Simulation summary

Ga2AlSbTe6 (P1) was studied in r2SCAN+rVV10, where its volume of the unit cell equals 1909 Å³ and its number of formula units Z equals 6.

Within r2SCAN+D3(BJ)-ATM, InGaSe2 (R3m) is found to have a volume of the unit cell (hexagonal axes) of 325.1 Å³ and a number of atoms in the cell of 12.

Within PET-OMat-S (machine-learned potential), Fe2PtNi (P2/m, No. 10) is found to have a volume of the unit cell of 50.85 Å³ and a number of formula units Z of 1.

zinc-blende CdS (F-43m) was studied in GGA-PBEsol, where its volume of the unit cell (Z = 4) equals 197.6 Å³.

Within r2SCAN+SOC, Zr8AlIn (P4/m, No. 83) is found to have a volume of the unit cell of 222.4 Å³, a number of formula units Z of 1 and a volume per atom of 22.24 Å³.

Ba2NiP2 (I4/mmm) was studied in r²SCAN, where its volume of the unit cell equals 319.5 Å³ and its number of formula units Z equals 2.

Within LDA, NiAs-type RhBi is found to have a volume of the unit cell (Z = 2) of 80.76 Å³ and a volume per atom of 20.19 Å³.

portlandite (CaH2O2) was studied in r2SCAN+D4, where its volume of the unit cell (5 atoms) equals 52.87 Å³.

Within r²SCAN, Ni3Pd5 (P4/mmm, No. 123) is found to have a volume of the unit cell of 107.7 Å³ and a number of atoms in the cell of 8.

Within rev-vdW-DF2, Hf2TiS6 (P-3m1, No. 164) is found to have a volume of the unit cell (9 atoms) of 188.5 Å³ and a volume per atom of 20.94 Å³.

AgAlCl2Br2 (Cm) was studied in PET-OMAD-S+D3(BJ) (machine-learned potential), where its volume of the unit cell (12 atoms) equals 273.1 Å³.

InAl2Se3 (C2/m, No. 12) was studied in r2SCAN+D3(BJ), where its volume of the unit cell (Z = 4) equals 638.4 Å³ and its volume per atom equals 26.60 Å³.

Within PET-MAD-S 1.6 (machine-learned potential), UCu5 (F-43m) is found to have a volume of the unit cell of 338.4 Å³ and a number of formula units Z of 4.

Within r²SCAN, Hf3ZrO8 (P-42m) is found to have a volume of the unit cell of 132.3 Å³, a number of atoms in the cell of 12 and a volume per atom of 11.03 Å³.

Within r2SCAN+SOC, AgZrZn2 (P4/mmm) is found to have a volume of the unit cell of 67.54 Å³ and a number of formula units Z of 1.

Si7Ge (Cm, No. 8) was studied in GFN1-xTB (tight binding), where its volume of the unit cell (16 atoms) equals 356.8 Å³.

Within vdW-DF2, bertrandite Be4Si2O7(OH)2 is found to have a volume of the unit cell (68 atoms) of 637.8 Å³.

CaB2O4 (P21/c, No. 14) was studied in r²SCAN, where its volume of the unit cell (28 atoms) equals 257.9 Å³ and its volume per atom equals 9.210 Å³.

AsI3 (P-3, No. 147) was studied in r2SCAN+rVV10, where its volume of the unit cell (8 atoms) equals 308.4 Å³.

Ga2AlB2P5 (R3m, No. 160) was studied in r²SCAN, where its volume of the unit cell (hexagonal axes, 30 atoms) equals 503.5 Å³.

LuPd2Sn (Fm-3m, No. 225) was studied in OFR2, where its volume of the unit cell (16 atoms) equals 291.1 Å³.

MgGe2Se5 (Cmcm, No. 63) was studied in r2SCAN+rVV10, where its volume of the unit cell equals 855.4 Å³ and its number of formula units Z equals 4.

NaAgIn4Pb (P4/mmm, No. 123) was studied in r2SCAN+rVV10, where its volume of the unit cell equals 176.5 Å³ and its number of formula units Z equals 1.

SnSi6 (P21/m) was studied in r²SCAN, where its volume of the unit cell equals 1521 Å³ and its number of atoms in the cell equals 70.